Simulation summary

| formula | symmetry | system | functional | remark | result |
|---|---|---|---|---|---|
| Pt<sub>8</sub>Zn | I4/mmm | - | r²SCAN | - | L* (CIELAB colour) 88; a* value 0.00; yellowness (b*) 5; CIELAB chroma C* 5 |
| V<sub>3</sub>Ni<sub>5</sub>Sb<sub>5</sub> | C2 | - | r²SCAN | - | CBM effective mass 2.40 m_e |
| Ca<sub>2</sub>GeB<sub>2</sub>O<sub>7</sub> | P-42<sub>1</sub>m | at 600 K | r²SCAN | - | frequency ω at which the normalized cumulative κ<sub>L</sub> reaches 50% 87 cm^-1; frequency ω at which the normalized cumulative κ<sub>L</sub> reaches 90% 216 cm^-1 |
| PbLaBr<sub>5</sub> | P2<sub>1</sub>/m | - | r2SCAN+rVV10 | - | ΔE<sub>hull</sub> 66 meV atom⁻¹; energy of cohesion 3.81 eV atom⁻¹; density ρ 5.28 g/cc; E<sub>form</sub> (SOC) -1.658 eV atom⁻¹ |
| rubidium guanidinate | Pnma | - | r2SCAN+rVV10 | - | enthalpy of formation -0.40 eV atom⁻¹ |
| Sc<sub>10</sub>Sn<sub>3</sub>Te<sub>3</sub> | P-62m | - | r²SCAN | - | modulus of elasticity in shear 44.4 GPa; E 111 GPa; Poisson's ratio σ 0.25; density ρ 5.35 g/cc; bulk modulus of elasticity 73.6 GPa; universal anisotropy index A^U 0.15 |
| CoPtNi<sub>4</sub>Al<sub>8</sub> | P2/m | - | MACE-MPA-0 (machine-learned potential) | - | lowest q = 0 optical phonon frequency ν<sub>opt</sub> (minus sign if imaginary) 101.0 cm^-1 |
| Hf2N2Se | P-3m1 | - | HSE06 | doubtful: it includes the strain energy of another functional's geometry | enthalpy of formation -1.86 eV atom⁻¹ |